DFT results

formula & symmetry & method & remark & result \\
\hline
WCoP2 & P63/mmc & r2SCAN meta-GGA & - & mean α_L (1000 K) 7.7 ppm/°C; mean α_L (1300 K) 7.8 ppm/°C \\
Pd3Au4Cu & C2/m & r2SCAN meta-GGA & doubtful: the average over energy may be far from the value at the Fermi level itself, and can even change the other way & mean density of states in a window of roughly ±0.4 eV centred on E_F 0.457 states/eV per atom \\